* hexagonal Y3Au5 in P-62m: DFT-r2SCAN mean Bader charge (Y) 1.82 e, mean Bader charge (Au) -1.09 e
* rhombohedral Cs4EuSn3Se9 in R3: r²SCAN+rVV10 mean Bader charge (Cs) 0.80 e, mean Bader charge (Eu) 1.52 e, mean Bader charge (Sn) 1.24 e, mean Bader charge (Se) -0.94 e
* monoclinic Y2PdSn3 in Cm: DFT-r2SCAN mean Bader charge (Y) 1.57 e, mean Bader charge (Pd) -1.13 e, mean Bader charge (Sn) -0.67 e
* Ba2Zn5Ge3 in Ibam: DFT-r2SCAN mean Bader charge (Ba) 1.23 e, mean Bader charge (Zn) -0.02 e, mean Bader charge (Ge) -0.79 e
* tetragonal Fr2PbCl4 in I4/mmm: r²SCAN+rVV10 mean Bader charge (Fr) 0.89 e, mean Bader charge (Pb) 1.30 e, mean Bader charge (Cl) -0.77 e
* triclinic C12H14Cl2Te in P-1: r²SCAN+rVV10 mean Bader charge (Te) 1.60 e, mean Bader charge (Cl) -0.59 e
* tetragonal Hf3Pd12Ga in P4/mmm: DFT-r2SCAN mean Bader charge (Hf) 1.85 e, mean Bader charge (Pd) -0.52 e, mean Bader charge (Ga) 0.65 e
* tetragonal MgPd12Au3 in P4/mmm: DFT-r2SCAN mean Bader charge (Mg) 1.62 e, mean Bader charge (Pd) -0.10 e, mean Bader charge (Au) -0.16 e
* Ag14InBi in P4/mmm: DFT-r2SCAN mean Bader charge (Ag) -0.04 e, mean Bader charge (In) 0.41 e, mean Bader charge (Bi) 0.19 e
* orthorhombic Zr6AgZn5 in Immm: DFT-r2SCAN mean Bader charge (Zr) 1.12 e, mean Bader charge (Ag) -1.26 e, mean Bader charge (Zn) -1.10 e
* C14H16N2S4 in C2/c: r²SCAN+rVV10 mean Bader charge (C) 0.08 e, mean Bader charge (H) 0.06 e, mean Bader charge (N) -1.23 e, mean Bader charge (S) 0.10 e
* monoclinic Y2FeSi2 in C2/m: DFT-r2SCAN mean Bader charge (Y) 1.56 e, mean Bader charge (Fe) -0.38 e, mean Bader charge (Si) -1.37 e
* triclinic Ta3WMn8 in P1: DFT-r2SCAN mean Bader charge (Ta) 0.74 e, mean Bader charge (W) -0.28 e, mean Bader charge (Mn) -0.24 e
* FrV2Cl8 in C2/m: r²SCAN+U+rVV10 mean Bader charge (Fr) 0.92 e, mean Bader charge (V) 1.80 e, mean Bader charge (Cl) -0.57 e
* monoclinic ScRhAu4 in C2/m: DFT-r2SCAN mean Bader charge (Sc) 1.71 e, mean Bader charge (Rh) -0.16 e, mean Bader charge (Au) -0.39 e
* tetragonal Ta4Co5As5 in I-4: DFT-r2SCAN mean Bader charge (Ta) 1.41 e, mean Bader charge (Co) -0.50 e, mean Bader charge (As) -0.63 e
* tetragonal BaPt2Al9 in I41/amd: DFT-r2SCAN mean Bader charge (Ba) 1.07 e, mean Bader charge (Pt) -4.10 e, mean Bader charge (Al) 0.79 e
* monoclinic BaTlInAs2 in C2/m: r²SCAN+rVV10 mean Bader charge (Ba) 1.35 e, mean Bader charge (Tl) 0.13 e, mean Bader charge (In) 0.73 e, mean Bader charge (As) -1.11 e
* CoPtTaO6 in P42nm: r²SCAN+U mean Bader charge (Co) 1.59 e, mean Bader charge (Pt) 1.71 e, mean Bader charge (Ta) 3.04 e, mean Bader charge (O) -1.06 e
* monoclinic Tl2PbCeS4 in P2/m: r²SCAN+rVV10 mean Bader charge (Tl) 0.61 e, mean Bader charge (Pb) 1.06 e, mean Bader charge (Ce) 1.94 e, mean Bader charge (S) -1.05 e
* rhombohedral KCa2NpO6 in R3: DFT-r2SCAN mean Bader charge (K) 0.85 e, mean Bader charge (Ca) 1.61 e, mean Bader charge (Np) 2.88 e, mean Bader charge (O) -1.16 e
* AgInCr4Se8 in F-43m: DFT-r2SCAN mean Bader charge (Ag) 0.35 e, mean Bader charge (In) 1.16 e, mean Bader charge (Cr) 1.27 e, mean Bader charge (Se) -0.82 e
* CoRuS2 in P-4m2: r²SCAN+rVV10 mean Bader charge (Co) 0.47 e, mean Bader charge (Ru) 0.46 e, mean Bader charge (S) -0.46 e
* orthorhombic Rh3Al16 in Ccce: DFT-r2SCAN mean Bader charge (Rh) -4.98 e, mean Bader charge (Al) 0.93 e